Computed values

* NbRhSi (F-43m): SevenNet-l3i5+D3(BJ) (machine-learned potential) bulk elastic modulus 221 GPa
* Sr2Ca3Si7 (P-62m): r2SCAN bulk elastic modulus 59 GPa
* BaInCrF₆ (P3m1): r2SCAN+U bulk elastic modulus 48 GPa
* Be₃TaN₃ (P6₃/mmc): r2SCAN bulk elastic modulus 259 GPa
* Ca₂YNbO₆ (P2₁/c): r2SCAN bulk elastic modulus 151 GPa
* Al₂BiSb (I-42d): r2SCAN+rVV10 bulk elastic modulus 52 GPa
* Ca₅Sb₂Te₂ (Cmce): r2SCAN+rVV10 bulk elastic modulus 40 GPa
* MgNiGa₄ (Cmcm): r2SCAN bulk elastic modulus 86 GPa
* Ba5Bi2P (C2/c): r2SCAN+rVV10 bulk elastic modulus 25 GPa
* MgIn₂SiO₆ (R-3): PBEsol bulk elastic modulus 153 GPa
* Sr₂Bi₃RuO₁₂ (C2/m): r2SCAN bulk elastic modulus 86 GPa
* V4Ni2P3 (Amm2): r2SCAN bulk elastic modulus 193 GPa
* Ca₂PdAu₃Al₄ (P-4m2): r2SCAN bulk elastic modulus 89 GPa
* chalcopyrite Ga₂SbAs: r2SCAN bulk elastic modulus 62 GPa
* Cr₂PdAu₆ (C2/m): r2SCAN bulk elastic modulus 145 GPa
* V₂Mn₄Al₃ (P-3m1): r2SCAN bulk elastic modulus 103 GPa
* L12 Pd₃Sn: r2SCAN+rVV10 bulk elastic modulus 177 GPa
* Mg₅CuAu₆ (Immm): r2SCAN bulk elastic modulus 99 GPa
* YTiP (P4/nmm): r2SCAN+rVV10 bulk elastic modulus 109 GPa
* HfSnSi2O8 (I-4m2): PBEsol bulk elastic modulus 214 GPa
* YMg5Pt6 (P2/m): r2SCAN bulk elastic modulus 131 GPa
* Ba₃Cd₂Sc₂P₂O₅ (I4/mmm): r2SCAN bulk elastic modulus 82 GPa
* Cu4ZrSe4 (P-43m): r2SCAN bulk elastic modulus 69 GPa
* MgRh₅Al₆ (Immm): r2SCAN bulk elastic modulus 177 GPa